Hf6ON2 in P-31m by DFT (r2SCAN) → net magnetic moment 0.00 μB/formula unit
Ti6TlO4N4 in Pmmn by DFT (r2SCAN) → total spin moment 0.00 μB/formula unit
Cu13Si2 in P-1 by r2SCAN+rVV10 → magnetic moment per formula unit 0.00 μB
Fe4MnNb in P-6m2 by DFT-PBE (remark: another spin order may be lower) → total spin moment 9.56 μB/formula unit
Fe2AgBa3O9 in P-3m1 by r2SCAN+U → magnetic moment per formula unit 0.00 μB
Sn3O5Te in Pca2_1 by r2SCAN+rVV10 → magnetic moment 0.00 μB/formula unit
LaNiMnGe2 in F222 by hybrid DFT (HSE06) (remark: another spin order may be lower) → net magnetic moment 4.43 μB per formula unit
Nb6TiTl12Li2O24 in C2/m by hybrid DFT (HSE06) → total spin moment per formula unit 0.00 μB